DFT results

Ca6SeTe5 (space group C2/m, monoclinic) / DFT (r2SCAN) / atomic volume 31.4 Å³ per atom